First-principles data

Task: estimate the vdW-DF-cx result for CuNiCrS4 in I222.
Answer: E$_{form}$ -0.59 eV atom⁻¹

Q: What does r2SCAN+rVV10 give for amorphous Sb$_{0.28}$Te$_{0.72}$ (remark: a learned potential made the glass; its conductivities tend to be high)?
A: The k$_{min}$(300 K) in the Cahill-Pohl model is 0.23 W m-1 K-1, the Cahill-Pohl minimum thermal conductivity at high temperature is 0.23 W m-1 K-1, the speed of sound (longitudinal) is 2.19 km s⁻¹ and the transverse sound speed c$_{T}$ is 1.13 km s⁻¹.

Q: What does r2SCAN give for orthorhombic ZnCrSnSe$_{4}$ in Imma, no. 74?
A: The Zn 3d partial density of states at the Fermi level per eV per Zn atom is 0.005, the Cr 3d partial density of states at the Fermi level per eV per Cr atom is 0.90, the Sn 5s partial density of states at the Fermi level per eV per Sn atom is 0.37, the Sn 5p partial density of states at the Fermi level per eV per Sn atom is 0.050 and the Se 4p partial density of states at the Fermi level per eV per Se atom is 0.25.

Q: What does r2SCAN give for RbH2PO4 in I-42d?
A: The magnitude of C$_{Q}$(H) is 0.033 MHz, the highest nuclear quadrupole resonance frequency of hydrogen is 0.026 MHz, the electric field gradient (EFG) V$_{zz}$ at phosphorus nuclei is 0.50 ×10²¹ V/m², the asymmetry parameter η of the P EFG tensor is 0.00, the electric field gradient (EFG) V$_{zz}$ at oxygen nuclei is 9.22 ×10²¹ V/m² and the asymmetry parameter η of the O EFG tensor is 0.53.

Task: estimate the r2SCAN+U result for monoclinic Ce$_{2}$W$_{3}$O$_{12}$ in C2/c, no. 15.
Answer: average atomic basin volume of cerium from Bader analysis 17.5 Å3, average atomic basin volume of tungsten from Bader analysis 10.1 Å3 and average atomic basin volume of oxygen from Bader analysis 15.4 Å3

Task: estimate the r2SCAN result for wurtz-stannite Li$_{2}$CdGeO$_{4}$.
Answer: electric field gradient (EFG) V$_{zz}$ at germanium nuclei 0.95 ×10²¹ V/m², asymmetry parameter η of the Ge EFG tensor 0.78, magnitude of C$_{Q}$(Ge) 4.52 MHz and highest nuclear quadrupole resonance frequency of germanium 0.715 MHz

Q: What does r2SCAN+rVV10 give for the Pm$\bar{3}$m AuZn (111)/R3m zirconium dichloride (0001) interface?
A: The shortest interatomic distance across the interface is 3.31 Å and the interfacial dipole energy is 0.37 eV.

Task: estimate the r2SCAN result for triclinic Rb$_{4}$CuGe$_{2}$O$_{7}$ in P$\bar{1}$, no. 2.
Answer: hull distance 21 meV per atom, cohesive energy 4.18 eV atom⁻¹ and ρ 4.00 g/cm3

Q: What does r2SCAN give for hexagonal NbPtZn in P6$_{3}$/mmc, no. 194?
A: The d$_{NN}$(Pt–Zn) is 2.58 Å and the d$_{NN}$(Nb–Nb) is 2.65 Å.

Q: What does optB88-vdW give for rhombohedral Hf$_{2}$Zr$_{2}$C$_{3}$O in R$\bar{3}$m, no. 166 (under an applied pressure of 15 GPa)?
A: The density of states within about 0.2 eV of the Fermi energy is 0.289 states/eV per atom.

Task: estimate the r2SCAN with spin–orbit coupling result for ReO3F in P2/c.
Answer: r2SCAN+SOC band gap 3.39 eV

Task: estimate the r2SCAN with spin–orbit coupling result for p-type carriers in rhombohedral Bi$_{2}$GeTe$_{4}$ in R$\bar{3}$m, no. 166 (remark: The undoped crystal's own electrons and holes change the coefficient by 10 μV/K or more up to 10¹⁹ per cm³ at 300 K, up to 10²⁰ at 600 K and up to 10²⁰ at 900 K, and the second set's often at heavier doping and lower temperature too. Those values hang on the gap, and on giving electrons and holes the same relaxation time. r2SCAN usually makes a gap too narrow. HSE06 gives these bands a gap of 0.07 eV).
Answer: Seebeck coefficient (1e+18 cm⁻³ doping, 600 K) 76 μV K⁻¹, Seebeck coefficient (1e+19 cm⁻³ doping, 600 K) 146 μV K⁻¹, Seebeck coefficient (1e+20 cm⁻³ doping, 600 K) 207 μV K⁻¹ and Seebeck coefficient (1e+21 cm⁻³ doping, 600 K) 82 μV K⁻¹

Q: What does r2SCAN+rVV10 give for the (130) orthorhombic CsNdCuTe$_{3}$ surface in Cmcm, no. 63 (remark: perhaps lowered by a distortion)?
A: The surface energy is 0.37 J/m2.

Q: What does r2SCAN+rVV10 shifted to the HSE06 gap give for monoclinic CdSn$_{2}$Cl$_{6}$ in C2/m, no. 12?
A: The refractive index at 589 nm in a direction 33° from the a axis is 2.18, the n(589 nm) at 33° from c is 2.21 and the n$_{b}$(589 nm) is 2.26.

Q: What does r2SCAN give for Sc2Mo4Al3C3 in Cmcm?
A: The average atomic basin volume of scandium from Bader analysis is 10.9 Å3, the average atomic basin volume of molybdenum from Bader analysis is 16.5 Å3, the average atomic basin volume of aluminum from Bader analysis is 16.6 Å3 and the average atomic basin volume of carbon from Bader analysis is 10.8 Å3.

Measurements on VF3 (hexagonal, R-3c) find a density of 3.363 g/cm³.
Q: What does r2SCAN+U give for VF3 in C2/c?
A: The hull distance is 0.0 meV per atom and the ρ is 3.57 g/cm3.